Computed values

Crystal; Symmetry; Functional; Result
N8 Sc4 Ta1 Zr3; R-3m, rhombohedral; r2SCAN; "states at Fermi level with spin-orbit coupling 0.26 per eV per atom; cohesive energy with spin-orbit coupling 6.91 eV/atom"
Au3 Mg2 Zr1; P4/mmm, tetragonal; r2SCAN; states at Fermi level with spin-orbit coupling 0.43 per eV per atom
Ir5 W4 Zn1; P4/mmm, tetragonal; r2SCAN; "states at Fermi level with spin-orbit coupling 0.42 per eV per atom; cohesive energy with spin-orbit coupling 6.68 eV/atom"
Ag15 Al4 Sn1; P4/mmm, tetragonal; r2SCAN; states at Fermi level with spin-orbit coupling 0.29 per eV per atom
TaNb5W4; P4/mmm; r2SCAN; "states at Fermi level with spin-orbit coupling 0.84 per eV per atom; cohesive energy with spin-orbit coupling 6.98 eV/atom"
Ba3ScTe5; P63/mcm; r2SCAN+rVV10; states at Fermi level with spin-orbit coupling 0.15 per eV per atom
α-titanium nitride iodide; Pmmn, orthorhombic; r2SCAN+rVV10; states at Fermi level with spin-orbit coupling 0.004 per eV per atom
Au1 Cu1 Zn4; C2/m, monoclinic; r2SCAN; states at Fermi level with spin-orbit coupling 0.30 per eV per atom
FeRhIrGa; F-43m; r2SCAN; states at Fermi level with spin-orbit coupling 0.52 per eV per atom
Cu1 Gd1 Pb1; P63mc, hexagonal; r2SCAN; states at Fermi level with spin-orbit coupling 0.10 per eV per atom
Al4 Hf1 Ni2 Y1; Amm2, orthorhombic; r2SCAN; "states at Fermi level with spin-orbit coupling 0.26 per eV per atom; cohesive energy with spin-orbit coupling 4.84 eV/atom"
D1a WNi4; -; r2SCAN; "states at Fermi level with spin-orbit coupling 0.88 per eV per atom; cohesive energy with spin-orbit coupling 5.23 eV/atom"
As8 Ir1 Pd3; R-3, rhombohedral; r2SCAN; states at Fermi level with spin-orbit coupling 0.39 per eV per atom
O5 Sb5 Tb9; P4/n, tetragonal; r2SCAN; states at Fermi level with spin-orbit coupling 0.23 per eV per atom
Sn1 Zr8; I4/mmm, tetragonal; r2SCAN; states at Fermi level with spin-orbit coupling 1.00 per eV per atom
Ca2 Co1 Ga4 Ir3; P-4m2, tetragonal; r2SCAN; states at Fermi level with spin-orbit coupling 0.46 per eV per atom
Ag2 Ir3 O8; C2/m, monoclinic; r2SCAN; states at Fermi level with spin-orbit coupling 0.61 per eV per atom
Mn2CoSn; Imm2; r2SCAN; states at Fermi level with spin-orbit coupling 0.56 per eV per atom
Nb1 Ta1 Zn1; Cmme, orthorhombic; r2SCAN; "states at Fermi level with spin-orbit coupling 0.79 per eV per atom; cohesive energy with spin-orbit coupling 5.14 eV/atom"
Ag1 S3 Se1 Sn2; R-3m, rhombohedral; r2SCAN+rVV10; states at Fermi level with spin-orbit coupling 0.43 per eV per atom
Pt1 Sr2 Zn2; C2/m, monoclinic; r2SCAN; states at Fermi level with spin-orbit coupling 0.60 per eV per atom
Ca2Os3B5; C2; r2SCAN; "states at Fermi level with spin-orbit coupling 0.33 per eV per atom; cohesive energy with spin-orbit coupling 6.28 eV/atom"
Sr2Sc2Sb2S; I4/mmm; r2SCAN+rVV10; states at Fermi level with spin-orbit coupling 0.72 per eV per atom
BaMg2Sn4; Immm; r2SCAN; states at Fermi level with spin-orbit coupling 0.26 per eV per atom
Au6 Ca1 Y1; C2/m, monoclinic; r2SCAN; states at Fermi level with spin-orbit coupling 0.37 per eV per atom
Au4 In1 Ti1; Pmmm, orthorhombic; r2SCAN; states at Fermi level with spin-orbit coupling 0.45 per eV per atom
Ag1 Pt2 Y5; I4/mcm, tetragonal; r2SCAN; states at Fermi level with spin-orbit coupling 0.87 per eV per atom
In1 Mg2 Rh4 Sn1; P4/mmm, tetragonal; r2SCAN; states at Fermi level with spin-orbit coupling 0.18 per eV per atom
Au2 P3; C2/m, monoclinic; r2SCAN; states at Fermi level with spin-orbit coupling 0.02 per eV per atom
In5 Na1 Pt1; P4/mmm, tetragonal; r2SCAN; states at Fermi level with spin-orbit coupling 0.36 per eV per atom
Nb1 Pt1 Zr2; P4/mmm, tetragonal; r2SCAN; "states at Fermi level with spin-orbit coupling 0.84 per eV per atom; cohesive energy with spin-orbit coupling 6.19 eV/atom"
NdPt3; Pm-3m; r2SCAN; states at Fermi level with spin-orbit coupling 0.69 per eV per atom